First-principles data

We ran r²SCAN+rVV10 on Li2B7N5H8 (space group P1, no. 1) and found that its unit cell volume (44 atoms) is 389.4 Å³ and its volume per atom is 8.850 Å³.
When Sn2CuAuNi4 (space group Amm2, no. 38) is calculated with PBEsol, the unit cell volume is 217.5 Å³ and the number of atoms in the cell is 16.
We ran MACE-MPA-0 (machine-learned potential) on Zn5S2Se2Te (space group R3m) and found that its conventional cell volume (hexagonal axes, 30 atoms) is 700.9 Å³.
We ran r²SCAN on LiIn11P12F72 (space group P-3m1, no. 164) and found that its cell volume V (96 atoms) is 1420 Å³.
When ZrCu2Br3Cl3 (space group P3, no. 143) is calculated with r²SCAN, the volume of the unit cell (9 atoms) is 240.1 Å³.
We ran PBEsol on IrGa (space group R-3m) and found that its cell volume (hexagonal axes) is 84.87 Å³ and its number of atoms in the cell is 6.
We ran r²SCAN+rVV10 on C6H16N2O6P2Pb (space group C2/c, no. 15) and found that its conventional cell volume (132 atoms) is 1195 Å³.
When BaSrCeBiO6 (space group P-1) is calculated with r²SCAN, the volume of the unit cell (Z = 2) is 328.0 Å³.
We ran rev-vdW-DF2 on Sn3Si5 (space group R3m) and found that its conventional cell volume (hexagonal axes) is 625.8 Å³ and its number of atoms in the cell is 24.
When Cr3Cs2S4 (space group Fmm2, no. 42) is calculated with PBE, the unit cell volume (36 atoms) is 993.2 Å³.
When MoTiZrO6 (space group Cm, no. 8) is calculated with r²SCAN, the unit cell volume (18 atoms) is 191.6 Å³ and the volume per atom is 10.64 Å³.
When Pd2NiPt6Co3 (space group P-1, no. 2) is calculated with EAM (force field), the unit cell volume is 162.6 Å³ and the number of formula units Z is 1.
When HgCuSI (space group Pna21, no. 33) is calculated with r²SCAN, the volume of the conventional unit cell (Z = 4) is 424.3 Å³.
We ran r²SCAN+rVV10 on Tl2LiK3I6 (space group C2/m, no. 12) and found that its volume of the conventional unit cell is 961.4 Å³ and its number of formula units Z is 2.
We ran r²SCAN on lithium metaaluminate (space group P63mc, no. 186) and found that its cell volume is 65.04 Å³ and its number of atoms in the cell is 8.
We ran r²SCAN on In4IrRh2 (space group R-3m, no. 166) and found that its unit cell volume (hexagonal axes, 21 atoms) is 385.6 Å³.